Within r2SCAN+rVV10, rhombohedral PtO2N2 (R-3m) is found to have a vibrational Helmholtz free energy at 50 K of 84 meV/atom, a vibrational Helmholtz free energy at 100 K of 81 meV/atom, a vibrational Helmholtz free energy at 200 K of 68 meV/atom, a vibrational Helmholtz free energy at 298 K of 47 meV/atom, a vibrational Helmholtz free energy at 600 K of -51 meV/atom and a vibrational Helmholtz free energy at 1000 K of -234 meV/atom.
monoclinic Na2PdO3 (C2/m) was studied in r²SCAN, where its vibrational Helmholtz free energy at 50 K equals 63 meV/atom, its vibrational Helmholtz free energy at 100 K equals 62 meV/atom, its vibrational Helmholtz free energy at 200 K equals 55 meV/atom, its vibrational Helmholtz free energy at 298 K equals 40 meV/atom, its vibrational Helmholtz free energy at 600 K equals -44 meV/atom and its vibrational Helmholtz free energy at 1000 K equals -210 meV/atom.
monoclinic Cu2P7 (C2/m) was studied in r²SCAN, where its vibrational Helmholtz free energy at 50 K equals 52 meV/atom, its vibrational Helmholtz free energy at 100 K equals 50 meV/atom, its vibrational Helmholtz free energy at 200 K equals 39 meV/atom, its vibrational Helmholtz free energy at 298 K equals 20 meV/atom, its vibrational Helmholtz free energy at 600 K equals -80 meV/atom and its vibrational Helmholtz free energy at 1000 K equals -269 meV/atom.
orthorhombic potassium tetrafluoroborate was studied in r²SCAN, where its vibrational Helmholtz free energy at 50 K equals 74 meV/atom, its vibrational Helmholtz free energy at 100 K equals 70 meV/atom, its vibrational Helmholtz free energy at 200 K equals 55 meV/atom, its vibrational Helmholtz free energy at 298 K equals 32 meV/atom, its vibrational Helmholtz free energy at 600 K equals -72 meV/atom and its vibrational Helmholtz free energy at 1000 K equals -264 meV/atom.
RbBeI3 (C2/m) was studied in r2SCAN+rVV10, where its vibrational Helmholtz free energy at 50 K equals 22 meV/atom, its vibrational Helmholtz free energy at 100 K equals 12 meV/atom, its vibrational Helmholtz free energy at 200 K equals -22 meV/atom, its vibrational Helmholtz free energy at 298 K equals -68 meV/atom, its vibrational Helmholtz free energy at 600 K equals -249 meV/atom and its vibrational Helmholtz free energy at 1000 K equals -548 meV/atom.
Within r²SCAN, SrAl4O7 (C2/c) is found to have a vibrational Helmholtz free energy at 50 K of 85 meV/atom, a vibrational Helmholtz free energy at 100 K of 84 meV/atom, a vibrational Helmholtz free energy at 200 K of 77 meV/atom, a vibrational Helmholtz free energy at 298 K of 64 meV/atom, a vibrational Helmholtz free energy at 600 K of -7 meV/atom and a vibrational Helmholtz free energy at 1000 K of -155 meV/atom.
rhombohedral cesium hexafluoroantimonate (CsSbF6) (R-3) was studied in r²SCAN, where its vibrational Helmholtz free energy at 50 K equals 48 meV/atom, its vibrational Helmholtz free energy at 100 K equals 43 meV/atom, its vibrational Helmholtz free energy at 200 K equals 23 meV/atom, its vibrational Helmholtz free energy at 298 K equals -5 meV/atom, its vibrational Helmholtz free energy at 600 K equals -132 meV/atom and its vibrational Helmholtz free energy at 1000 K equals -356 meV/atom.
weberite-type calcium pyroantimonate was studied in r²SCAN, where its vibrational Helmholtz free energy at 50 K equals 68 meV/atom, its vibrational Helmholtz free energy at 100 K equals 67 meV/atom, its vibrational Helmholtz free energy at 200 K equals 58 meV/atom, its vibrational Helmholtz free energy at 298 K equals 42 meV/atom, its vibrational Helmholtz free energy at 600 K equals -43 meV/atom and its vibrational Helmholtz free energy at 1000 K equals -210 meV/atom.